Calculated properties

DFT-r2SCAN gives SrLa2Zn (P4/mmm) a nearest-neighbour La–La distance of 3.17 Å, a minimum La–Zn interatomic distance of 3.18 Å and a nearest-neighbour Sr–Sr distance of 3.90 Å.